1. Pt2SeO (space group P4/mmm): DFT (PBEsol) calculated band gap E_g 0.00 eV
2. F7 In1 Sn1 (space group P2_1/c, #14): r2SCAN meta-GGA bulk modulus 59 GPa
3. C1 Hf2 Se1 (space group R3m, #160), Zr-for-Hf substitution (Zr(Hf)) (site 1 of 2), 1 in 14: OFR2 D(E) averaged from about 0.4 eV below to about 0.4 eV above E_F 0.176 states/eV per atom
4. B10 Ir1 Y2 (space group Pbam, #55): r2SCAN meta-GGA single-crystal elastic constant C11 369 GPa, single-crystal elastic constant C12 189 GPa, single-crystal elastic constant C13 54.9 GPa, single-crystal elastic constant C22 367 GPa, single-crystal elastic constant C23 51.9 GPa, single-crystal elastic constant C33 465 GPa
5. amorphous Si37Al33La30 oxide: r²SCAN+rVV10 (remark: a learned potential made the glass) electronic dielectric constant 2.99, static relative permittivity 11.2
6. As1 Ba1 Ca1 Mg1 P1 (space group Cmc2_1, #36), hole carriers: r²SCAN + SOC (remark: The undoped crystal's own electrons and holes change the coefficient by 10 μV/K or more up to 10¹⁸ per cm³ at 900 K, and the second set's often at heavier doping and lower temperature too. Those values hang on the gap, and on giving electrons and holes the same relaxation time. r2SCAN usually makes a gap too narrow. HSE06 gives these bands a gap of 1.29 eV) Seebeck coefficient (1e+18 cm⁻³ doping, 900 K) 594 uV/K, Seebeck coefficient (1e+19 cm⁻³ doping, 900 K) 421 uV/K, Seebeck coefficient (1e+20 cm⁻³ doping, 900 K) 234 uV/K, Seebeck coefficient (1e+21 cm⁻³ doping, 900 K) 90 uV/K
7. cubic LaSn3(111)/trigonal Ag2BaS2(0001): r²SCAN+rVV10 minimum interfacial distance 2.77 Å, interface dipole -0.33 eV
8. Cr1 S4 Se2 W2 (space group R3m, #160): r²SCAN+rVV10 calculated min. direct gap 0.72 eV, calculated energy gap including spin-orbit interaction 0.14 eV
9. B1 Pd5 Sc1 (space group P4/mmm, #123): r2SCAN meta-GGA density of states at the Fermi energy 0.39 per eV per atom
10. MgHgTe2 (space group R3m): HSE06 + SOC relaxation-time-normalized electrical conductivity of the undoped crystal at 600 K 0.0021 ×10¹⁸ per Ω m s, relaxation-time-normalized electrical conductivity of the undoped crystal at 900 K 0.043 ×10¹⁸ per Ω m s
11. Ba3 Hf2 Mo1 O9 (space group C2/m, #12): r²SCAN+U root-mean-square displacement of Ba along one axis at 298 K 0.078 Å, root-mean-square displacement of Hf along one axis at 298 K 0.052 Å, root-mean-square displacement of Mo along one axis at 298 K 0.051 Å, root-mean-square displacement of O along one axis at 298 K 0.086 Å
12. B1 Co3 Fe1 Y1 (space group P6/mmm, #191): r2SCAN meta-GGA occupation n_2p per B atom 2.8, occupied B 2p band center relative to the Fermi level -4.11 eV
13. Al1 Tb3 (space group P6_3/mmc, #194): isotropic Eliashberg theory in r²SCAN superconducting transition temperature from isotropic Eliashberg theory 4.6 K
14. Ir1 O8 V2 W1 (space group Imm2, #44), neutral missing O atom (Va(O)) (site 2 of 4), 36-atom cell, from the pure elements: DFT (PBEsol) (remark: doubtful) formation energy 4.40 eV
15. Hf2 Mg1 N6 Zr3 (space group C2/m, #12): r2SCAN meta-GGA bulk modulus 250 GPa
16. As2 Ca1 Ga2 (space group R-3m, #166): HSE06 + SOC Seebeck coefficient at zero doping and T = 600 K 50 uV/K, Seebeck coefficient at zero doping and T = 900 K 11 uV/K
17. Mg4 S6 Sn1 (space group Cc, #9): r2SCAN meta-GGA hole mass along the b-axis 0.86 m_e, hole effective mass at 3 degrees from the crystallographic c direction 1.5 m_e, effective mass of holes at 3° to the bc-plane normal 2.9 m_e
18. MgB8H6 (space group C2/m): r2SCAN meta-GGA enthalpy of formation -0.22 eV per atom
19. Fe1 O4 Pt1 (space group I4_1md, #109): r²SCAN+U enthalpy of formation -1.04 eV per atom
20. Zr2(PO4)3 (space group Pbcn): r2SCAN meta-GGA first-neighbor distance r(P–O) 1.52 Å, first-neighbor distance r(Zr–O) 2.05 Å
21. orthorhombic CuGeO3, at 300 K: r²SCAN+rVV10 median phonon group velocity (heat-carrying modes, minimum-κ direction) 1.6 km/s, median lifetime of heat-carrying phonons along the direction of lowest thermal conductivity 13 ps
22. Bi1 O2 S1 Y1 (space group P3m1, #156): r2SCAN meta-GGA (remark: without LO-TO splitting) highest optical phonon frequency at Γ 440 cm-1
23. SrB4O7 (space group Pmn21): r2SCAN meta-GGA linear strain along a (%) per 1% increase in volume 0.37, relative change in lattice constant b (%) for a volume expansion of 1% 0.32, relative change in cell parameter c (%) for a relative volume change of 1% 0.32
24. MnV2S6 (space group C2/m): rVV10 lowest optical-branch frequency at the BZ center (negative for an imaginary mode) -118.0 cm-1
25. O9 Ra1 Si3 Ti1 (space group P-6c2, #188): r2SCAN meta-GGA energy above hull (E_hull) 0.0 meV per atom, cohesive energy 6.45 eV per atom, crystal density 4.35 g cm⁻³, formation energy per atom including spin-orbit coupling -3.187 eV per atom
26. Ag5 Mg1 Pd6 (space group Cmmm, #65): r2SCAN meta-GGA reflectance at 450 nm 50 %, reflectance at 550 nm 56 %, reflectance at 633 nm 57 %, reflectance at 650 nm 57 %
27. Mg3RhPd (space group Cmcm): r2SCAN meta-GGA single-crystal elastic constant C44 66.3 GPa, single-crystal elastic constant C55 45.9 GPa, single-crystal elastic constant C66 66.1 GPa
28. ordered Ba0.5Ca0.5Cu (space group Amm2, #38): r2SCAN meta-GGA bandwidth of hyperbolic dispersion 0.00 eV, interband ε_2 averaged over 800–2500 nm 30
29. As4 Ga6 Ge1 Se4 Te1 (space group P1, #1): r2SCAN meta-GGA crystal density 5.20 g cm⁻³, energy relative to competing phases 36 meV per atom, cohesive energy 3.26 eV per atom
30. vacancy-ordered double perovskite Rb2TeBr6 (space group Fm-3m, #225), negative charge carriers (e⁻): HSE06 + SOC Seebeck coefficient (1e+18 cm⁻³ doping, 300 K) -495 uV/K, Seebeck coefficient (1e+19 cm⁻³ doping, 300 K) -299 uV/K, Seebeck coefficient (1e+20 cm⁻³ doping, 300 K) -125 uV/K, Seebeck coefficient (1e+21 cm⁻³ doping, 300 K) -32 uV/K
31. K4 Ni1 Pd1 Te4 (space group C2/m, #12): HSE06 hybrid DFT harmonic mean of the directional hole effective masses 0.471 m_e
32. Al2 Ba1 Se2 Te2 (space group Cccm, #66), at 600 K: r²SCAN+rVV10 median group velocity of heat-carrying phonons along the direction of highest thermal conductivity 1.3 km/s, median phonon lifetime (heat-carrying modes, κ_max direction) 3.7 ps